compound	symmetry	method	result
Ba2 F18 Ni7	P-1	r2SCAN+U	C44 43.3 GPa; C55 38.7 GPa; C66 41.0 GPa; C14 3.4 GPa; C15 -10.3 GPa; C16 -0.3 GPa
Ba3Sr3Au4	Amm2	r2SCAN	C11 42.9 GPa; C12 25.4 GPa; C13 23.7 GPa; C22 43.3 GPa; C23 18.3 GPa; C33 40.1 GPa
Al1 Au1 Te1	C2/m	r2SCAN+rVV10	C44 18.9 GPa; C55 33.3 GPa; C66 45.9 GPa; C15 0.9 GPa; C25 14.7 GPa; C35 -3.4 GPa
AuSb2O6	P21/c	r2SCAN	C46 -8.9 GPa
C16H22CdN4O8	P-1	r2SCAN+rVV10	C45 1.0 GPa; C46 -2.8 GPa; C56 2.2 GPa
C10H14CoN8O2	P-1	r2SCAN+rVV10	C45 0.0 GPa; C46 -1.9 GPa; C56 2.9 GPa
cubic aluminum nitride	F-43m	r2SCAN	C11 308 GPa; C12 162 GPa; C44 197 GPa
Fe1 Hf1 Mg1 Sc1	P4mm	r2SCAN	C11 156 GPa; C12 30.8 GPa; C13 58.3 GPa; C33 69.5 GPa; C44 54.7 GPa; C66 23.6 GPa
Tl2Cu(CO3)2 (thallium copper carbonate)	P21/c	r2SCAN	C46 -5.5 GPa
Bi2 In2 Sn1	C2/m	r2SCAN+rVV10	C46 1.7 GPa
Al1 Zn3 Zr2	Pmm2	r2SCAN	C44 88.2 GPa; C55 97.3 GPa; C66 96.7 GPa
NbB2 (niobium diboride)	I41/amd	r2SCAN	C11 530 GPa; C12 191 GPa; C13 159 GPa; C33 631 GPa; C44 216 GPa; C66 241 GPa
B2 Mn1 W1	Amm2	r2SCAN	C11 538 GPa; C12 134 GPa; C13 159 GPa; C22 490 GPa; C23 173 GPa; C33 533 GPa
Mg1 O3 Pd1	R3c	r2SCAN	C11 307 GPa; C12 127 GPa; C13 139 GPa; C33 262 GPa; C44 129 GPa; C14 -21.1 GPa
As3 Sr4	Pbam	r2SCAN+rVV10	C11 72.6 GPa; C12 20.9 GPa; C13 24.0 GPa; C22 55.3 GPa; C23 27.4 GPa; C33 82.4 GPa
Ba4 S1 Se1 Te2	P2/m	r2SCAN+rVV10	C44 30.4 GPa; C55 30.4 GPa; C66 21.7 GPa; C15 -10.9 GPa; C25 10.9 GPa; C35 0.0 GPa
C8H12FeN2O4S	Pmc21	r2SCAN+rVV10	C11 118 GPa; C12 28.4 GPa; C13 22.7 GPa; C22 45.1 GPa; C23 24.1 GPa; C33 48.3 GPa
Ni1 Se4 V1	Cm	r2SCAN+rVV10	C11 43.0 GPa; C12 29.5 GPa; C13 30.6 GPa; C22 114 GPa; C23 22.3 GPa; C33 89.5 GPa
B3 Fe1 Ta1	Cmcm	r2SCAN	C11 472 GPa; C12 135 GPa; C13 153 GPa; C22 562 GPa; C23 102 GPa; C33 614 GPa
SrP3	C2/m	r2SCAN	C46 12.6 GPa
H1 Na1 O4 Si1 Zn1	P212121	r2SCAN	C11 127 GPa; C12 42.5 GPa; C13 46.7 GPa; C22 120 GPa; C23 55.7 GPa; C33 120 GPa
La3BiTe3	R-3	r2SCAN+rVV10	C11 77.6 GPa; C12 32.9 GPa; C13 25.6 GPa; C33 72.2 GPa; C44 18.3 GPa; C14 0.1 GPa
Sc5 Y3	Pmm2	r2SCAN	C44 30.2 GPa; C55 29.4 GPa; C66 30.2 GPa
C12H22CdCl2N4S2	P-1	r2SCAN+rVV10	C11 39.2 GPa; C12 18.7 GPa; C13 16.0 GPa; C22 27.6 GPa; C23 12.8 GPa; C33 20.9 GPa
C2 La5 Sn2	Pbam	r2SCAN	C44 39.1 GPa; C55 36.8 GPa; C66 18.1 GPa
AgScS2	P-3m1	r2SCAN	C11 133 GPa; C12 54.2 GPa; C13 49.2 GPa; C33 128 GPa; C44 6.9 GPa; C14 4.2 GPa
Ca2Sb	I4/mmm	r2SCAN+rVV10	C11 71.1 GPa; C12 18.1 GPa; C13 19.1 GPa; C33 101 GPa; C44 28.4 GPa; C66 33.8 GPa
Au5ZnBi	P4/mmm	r2SCAN	C11 129 GPa; C12 105 GPa; C13 94.8 GPa; C33 143 GPa; C44 26.0 GPa; C66 40.4 GPa
Ca1 Ni1 Sn2	Cmcm	r2SCAN	C11 131 GPa; C12 40.5 GPa; C13 67.4 GPa; C22 79.9 GPa; C23 34.4 GPa; C33 112 GPa
Sr2LaMn2O7	I4/mmm	r2SCAN+U	C11 271 GPa; C12 92.1 GPa; C13 94.0 GPa; C33 277 GPa; C44 82.4 GPa; C66 93.3 GPa
Ba2 F2 Mn1 S3	Pnma	r2SCAN	C11 72.5 GPa; C12 35.6 GPa; C13 21.3 GPa; C22 87.6 GPa; C23 35.2 GPa; C33 58.9 GPa
CaFe6Al6	Immm	r2SCAN	C44 47.4 GPa; C55 93.0 GPa; C66 53.7 GPa